{"compound": "WNi3", "space_group": "C2/m", "method": "r2SCAN", "net spin moment [μB per atom]": 0.00}
{"compound": "rhombohedral CdMn₃I₈", "space_group": "R3̄m", "method": "r²SCAN+U+rVV10", "net spin moment [μB per atom]": 0.00}
{"compound": "monoclinic ordered Cs₀.₅K₀.₅FeS₂", "space_group": "C2", "method": "r²SCAN+rVV10", "net spin moment [μB per atom]": 0.00}
{"compound": "monoclinic Sr₃CoSb₂O₉", "space_group": "C2/m", "method": "r²SCAN+U+rVV10", "net spin moment [μB per atom]": 0.00}
{"compound": "monoclinic KCr₃S₅", "space_group": "C2/m", "method": "r2SCAN", "net spin moment [μB per atom]": 0.00}
{"compound": "MgS5", "space_group": "P42", "method": "HSE06", "net spin moment [μB per atom]": 0.00}
{"compound": "CuNi3", "space_group": "Fmmm", "method": "PBEsol", "net spin moment [μB per atom]": 0.37}
{"compound": "rhombohedral Tl₂PaW₃O₁₂", "space_group": "R3̄m", "method": "r2SCAN", "net spin moment [μB per atom]": 0.00}
{"compound": "monoclinic Ti₄S₃O₃", "space_group": "C2", "method": "PBEsol", "net spin moment [μB per atom]": 0.06}
{"compound": "hexagonal Co₃Ge", "space_group": "P6₃/mmc", "method": "r2SCAN", "net spin moment [μB per atom]": 1.09}
{"compound": "PdPtInPb", "space_group": "Cmcm", "method": "r2SCAN", "net spin moment [μB per atom]": 0.00}
{"compound": "hexagonal Mg₁₄MnZn", "space_group": "P6̄m2", "method": "r2SCAN", "net spin moment [μB per atom]": 0.25}